{"compound": "ZnAl2S4", "space_group": "I-42m", "method": "r²SCAN", "ε(0)": 7}
{"compound": "SrCa2Se3", "space_group": "P-3m1", "method": "GGA-PBEsol", "ε(0)": 12}
{"compound": "AgHF2", "space_group": "P6_3/mmc", "method": "GGA-PBEsol", "ε(0)": 8}
{"compound": "Be2PN3", "space_group": "Cmc2_1", "method": "r²SCAN", "ε(0)": 9}
{"compound": "RbNaMg2As2", "space_group": "P4mm", "system": "in the KNaMg2As2 lattice", "method": "r2SCAN+D4", "ε(0)": 13}
{"compound": "Cs3OCl", "space_group": "Pnma", "method": "r2SCAN and r2SCAN+rVV10", "ε(0)": 9}
{"compound": "Cs2SeI4", "space_group": "I4/mmm", "system": "-1.2% (001) biaxial strain", "method": "r2SCAN+D3(BJ)", "ε(0)": 7}
{"compound": "HoMoO4Br", "space_group": "P-1", "method": "r²SCAN", "ε(0)": 10}
{"compound": "Zr2SnO6", "space_group": "P-31m", "method": "B3LYP", "ε(0)": 24}
{"compound": "MgSiPAs", "space_group": "I2_12_12_1", "method": "r²SCAN", "ε(0)": 10}
{"compound": "γ-WO3", "method": "r2SCAN+U", "ε(0)": 77, "experiment": "static permittivity 300"}
{"compound": "KRbTl2O2", "space_group": "Cm", "method": "r2SCAN+D3(BJ)-ATM", "ε(0)": 9}
{"compound": "AgZn2AlSe4", "space_group": "I-42m", "method": "r²SCAN", "ε(0)": 9}
{"compound": "MgZn3W4O16", "space_group": "P2", "method": "r²SCAN", "ε(0)": 17}
{"compound": "Cs2ScBiTe4", "space_group": "P2/m", "method": "GGA-PBEsol", "ε(0)": 20}
{"compound": "MgNiGe2O6", "space_group": "R3", "method": "r2SCAN+U, with HSE06's ε∞", "ε(0)": 10}
{"compound": "RhF3", "space_group": "Fd-3m", "method": "r²SCAN", "ε(0)": 5}
{"compound": "Ba4Ta2O9", "space_group": "C2/c", "method": "HSE", "ε(0)": 62}
{"compound": "GeSe2", "space_group": "Ibam", "method": "r2SCAN and r2SCAN+rVV10", "ε(0)": 7}
{"compound": "CaVSi2O7", "space_group": "C2", "method": "r2SCAN+U and HSE06", "ε(0)": 13}
{"compound": "KAu(SO4)2", "space_group": "C2/c", "method": "r²SCAN", "ε(0)": 6}
{"compound": "Ba3Sc2WO9", "space_group": "P-3m1", "method": "r²SCAN", "ε(0)": 33}
{"compound": "BaPd2S4", "space_group": "P21/m", "method": "r²SCAN", "ε(0)": 14}
{"compound": "Mg4SnGe", "space_group": "R-3m", "method": "r²SCAN", "ε(0)": 21}